{"formula": "GdCdSn2", "sg": "P4/mmm", "xc": "DFT (r2SCAN)", "unscreened plasma energy of the conduction electrons [eV]": 5.64, "minimum unscreened ħω_p over polarizations [eV]": 5.15, "first (lowest) plasmon energy [eV]": 12.89, "plasmonic FOM (−Re ε/Im ε) at 633 nm": 0.55, "percentage of solar radiation absorbed by an opaque slab [%]": 28, "T_vis of a 10 nm film [%]": 24}
{"formula": "tetragonal PtRh3Ca2Ge4", "sg": "P-4m2", "xc": "DFT (r2SCAN)", "unscreened plasma energy of the conduction electrons [eV]": 4.05, "minimum unscreened ħω_p over polarizations [eV]": 2.98, "first (lowest) plasmon energy [eV]": 14.98, "plasmonic FOM (−Re ε/Im ε) at 633 nm": 0.86, "percentage of solar radiation absorbed by an opaque slab [%]": 36, "T_vis of a 10 nm film [%]": 41}
{"formula": "Pd4CuAg4", "sg": "I4/mmm", "xc": "DFT (r2SCAN)", "unscreened plasma energy of the conduction electrons [eV]": 6.09, "plasmonic FOM (−Re ε/Im ε) at 633 nm": 0.47, "percentage of solar radiation absorbed by an opaque slab [%]": 36, "T_vis of a 10 nm film [%]": 30, "width of the photon-energy range with hyperbolic dispersion [eV]": 0.00, "avg. Im ε_inter for λ from 800 to 2500 nm": 20}
{"formula": "rhombohedral Al7Pd2La3", "sg": "R-3m", "xc": "DFT (r2SCAN)", "unscreened plasma energy of the conduction electrons [eV]": 3.94, "minimum unscreened ħω_p over polarizations [eV]": 3.57, "first (lowest) plasmon energy [eV]": 13.36, "plasmonic FOM (−Re ε/Im ε) at 633 nm": 0.03, "percentage of solar radiation absorbed by an opaque slab [%]": 39, "T_vis of a 10 nm film [%]": 18}
{"formula": "monoclinic Ru3La4C5", "sg": "C2/m", "xc": "DFT (r2SCAN)", "unscreened plasma energy of the conduction electrons [eV]": 1.86, "minimum unscreened ħω_p over polarizations [eV]": 1.03, "first (lowest) plasmon energy [eV]": 10.58, "percentage of solar radiation absorbed by an opaque slab [%]": 50, "T_vis of a 10 nm film [%]": 31, "width of the photon-energy range with hyperbolic dispersion [eV]": 0.00}
{"formula": "Sc2InAlC", "sg": "P4/mmm", "xc": "DFT (r2SCAN)", "unscreened plasma energy of the conduction electrons [eV]": 2.30, "first (lowest) plasmon energy [eV]": 14.09, "percentage of solar radiation absorbed by an opaque slab [%]": 46, "T_vis of a 10 nm film [%]": 24, "width of the photon-energy range with hyperbolic dispersion [eV]": 0.00, "avg. Im ε_inter for λ from 800 to 2500 nm": 31}
{"formula": "orthorhombic PdRhTa", "sg": "Cmcm", "xc": "DFT (r2SCAN)", "unscreened plasma energy of the conduction electrons [eV]": 3.40, "minimum unscreened ħω_p over polarizations [eV]": 1.62, "first (lowest) plasmon energy [eV]": 11.80, "percentage of solar radiation absorbed by an opaque slab [%]": 46, "T_vis of a 10 nm film [%]": 16, "width of the photon-energy range with hyperbolic dispersion [eV]": 0.00}
{"formula": "Mn2Rh2O7", "sg": "Fd-3m", "xc": "r2SCAN+U", "unscreened plasma energy of the conduction electrons [eV]": 1.92, "first (lowest) plasmon energy [eV]": 8.74, "plasmonic FOM (−Re ε/Im ε) at 633 nm": 0.15, "percentage of solar radiation absorbed by an opaque slab [%]": 60, "T_vis of a 10 nm film [%]": 73, "avg. Im ε_inter for λ from 800 to 2500 nm": 18}
{"formula": "orthorhombic CuRhNiHf", "sg": "Pmmm", "xc": "DFT (r2SCAN)", "unscreened plasma energy of the conduction electrons [eV]": 2.78, "minimum unscreened ħω_p over polarizations [eV]": 2.60, "first (lowest) plasmon energy [eV]": 15.43, "percentage of solar radiation absorbed by an opaque slab [%]": 42, "T_vis of a 10 nm film [%]": 10, "width of the photon-energy range with hyperbolic dispersion [eV]": 0.00}
{"formula": "orthorhombic Zn4CaSr", "sg": "Imm2", "xc": "DFT (r2SCAN)", "unscreened plasma energy of the conduction electrons [eV]": 4.11, "minimum unscreened ħω_p over polarizations [eV]": 3.73, "first (lowest) plasmon energy [eV]": 10.97, "plasmonic FOM (−Re ε/Im ε) at 633 nm": 0.35, "percentage of solar radiation absorbed by an opaque slab [%]": 34, "T_vis of a 10 nm film [%]": 25}
{"formula": "Ca8AsP5", "sg": "I-4", "xc": "DFT (r2SCAN)", "unscreened plasma energy of the conduction electrons [eV]": 1.88, "first (lowest) plasmon energy [eV]": 1.44, "width of the transparency window above the plasmon [eV]": 0.00, "percentage of solar radiation absorbed by an opaque slab [%]": 70, "T_vis of a 10 nm film [%]": 88, "width of the photon-energy range with hyperbolic dispersion [eV]": 0.00}
{"formula": "SrAgSn3", "sg": "Cmcm", "xc": "DFT (r2SCAN)", "unscreened plasma energy of the conduction electrons [eV]": 5.35, "minimum unscreened ħω_p over polarizations [eV]": 2.28, "first (lowest) plasmon energy [eV]": 11.57, "percentage of solar radiation absorbed by an opaque slab [%]": 38, "T_vis of a 10 nm film [%]": 21, "width of the photon-energy range with hyperbolic dispersion [eV]": 0.72}
{"formula": "Ag4Al5", "sg": "P-1", "xc": "DFT (r2SCAN)", "unscreened plasma energy of the conduction electrons [eV]": 6.44, "minimum unscreened ħω_p over polarizations [eV]": 6.12, "plasmonic FOM (−Re ε/Im ε) at 633 nm": 1.2, "percentage of solar radiation absorbed by an opaque slab [%]": 20, "T_vis of a 10 nm film [%]": 17, "avg. Im ε_inter for λ from 800 to 2500 nm": 71}
{"formula": "tetragonal Ga4RuY2Ge2", "sg": "I4/mmm", "xc": "DFT (r2SCAN)", "unscreened plasma energy of the conduction electrons [eV]": 3.73, "minimum unscreened ħω_p over polarizations [eV]": 3.11, "first (lowest) plasmon energy [eV]": 14.91, "percentage of solar radiation absorbed by an opaque slab [%]": 48, "T_vis of a 10 nm film [%]": 27, "width of the photon-energy range with hyperbolic dispersion [eV]": 0.00}
{"formula": "orthorhombic ZnSr2As", "sg": "Amm2", "xc": "r2SCAN+rVV10", "unscreened plasma energy of the conduction electrons [eV]": 2.34, "minimum unscreened ħω_p over polarizations [eV]": 0.98, "first (lowest) plasmon energy [eV]": 11.82, "percentage of solar radiation absorbed by an opaque slab [%]": 62, "T_vis of a 10 nm film [%]": 33, "width of the photon-energy range with hyperbolic dispersion [eV]": 0.89}
{"formula": "cubic TlPt4Ca", "sg": "F-43m", "xc": "DFT (r2SCAN)", "unscreened plasma energy of the conduction electrons [eV]": 3.87, "first (lowest) plasmon energy [eV]": 10.01, "percentage of solar radiation absorbed by an opaque slab [%]": 41, "T_vis of a 10 nm film [%]": 17, "avg. Im ε_inter for λ from 800 to 2500 nm": 39}
{"formula": "monoclinic RhLa2Ge2", "sg": "C2/m", "xc": "DFT (r2SCAN)", "unscreened plasma energy of the conduction electrons [eV]": 2.41, "minimum unscreened ħω_p over polarizations [eV]": 1.96, "first (lowest) plasmon energy [eV]": 13.92, "percentage of solar radiation absorbed by an opaque slab [%]": 50, "T_vis of a 10 nm film [%]": 27, "width of the photon-energy range with hyperbolic dispersion [eV]": 0.00}
{"formula": "LaGe3", "sg": "R-3m", "xc": "DFT (r2SCAN)", "unscreened plasma energy of the conduction electrons [eV]": 5.19, "minimum unscreened ħω_p over polarizations [eV]": 4.14, "first (lowest) plasmon energy [eV]": 14.64, "plasmonic FOM (−Re ε/Im ε) at 633 nm": 0.37, "percentage of solar radiation absorbed by an opaque slab [%]": 31, "T_vis of a 10 nm film [%]": 22}
{"formula": "monoclinic AgPd2Sr2", "sg": "C2/c", "xc": "DFT (r2SCAN)", "unscreened plasma energy of the conduction electrons [eV]": 3.48, "minimum unscreened ħω_p over polarizations [eV]": 3.00, "first (lowest) plasmon energy [eV]": 6.66, "plasmonic FOM (−Re ε/Im ε) at 633 nm": 0.19, "percentage of solar radiation absorbed by an opaque slab [%]": 47, "T_vis of a 10 nm film [%]": 40}
{"formula": "tetragonal Co4Hf4Si7", "sg": "I4/mmm", "xc": "DFT (r2SCAN)", "unscreened plasma energy of the conduction electrons [eV]": 2.19, "minimum unscreened ħω_p over polarizations [eV]": 1.72, "percentage of solar radiation absorbed by an opaque slab [%]": 48, "T_vis of a 10 nm film [%]": 29, "avg. Im ε_inter for λ from 800 to 2500 nm": 38}
{"formula": "cubic CuRuY2", "sg": "Fm-3m", "xc": "DFT (r2SCAN)", "unscreened plasma energy of the conduction electrons [eV]": 5.11, "first (lowest) plasmon energy [eV]": 10.56, "plasmonic FOM (−Re ε/Im ε) at 633 nm": 0.23, "percentage of solar radiation absorbed by an opaque slab [%]": 41, "T_vis of a 10 nm film [%]": 31, "avg. Im ε_inter for λ from 800 to 2500 nm": 31}
{"formula": "monoclinic Au4AgHf", "sg": "C2/m", "xc": "DFT (r2SCAN)", "unscreened plasma energy of the conduction electrons [eV]": 5.20, "minimum unscreened ħω_p over polarizations [eV]": 4.78, "first (lowest) plasmon energy [eV]": 10.15, "percentage of solar radiation absorbed by an opaque slab [%]": 45, "T_vis of a 10 nm film [%]": 30, "width of the photon-energy range with hyperbolic dispersion [eV]": 0.00}
{"formula": "cubic Zn2Ca6N", "sg": "Fm-3m", "xc": "DFT (r2SCAN)", "unscreened plasma energy of the conduction electrons [eV]": 3.51, "first (lowest) plasmon energy [eV]": 4.00, "width of the transparency window above the plasmon [eV]": 0.00, "plasmonic FOM (−Re ε/Im ε) at 633 nm": 0.27, "percentage of solar radiation absorbed by an opaque slab [%]": 48, "T_vis of a 10 nm film [%]": 49}
{"formula": "hexagonal SnNiSc", "sg": "P-62m", "xc": "DFT (r2SCAN)", "unscreened plasma energy of the conduction electrons [eV]": 3.03, "minimum unscreened ħω_p over polarizations [eV]": 1.01, "first (lowest) plasmon energy [eV]": 15.06, "percentage of solar radiation absorbed by an opaque slab [%]": 45, "T_vis of a 10 nm film [%]": 21, "width of the photon-energy range with hyperbolic dispersion [eV]": 0.35}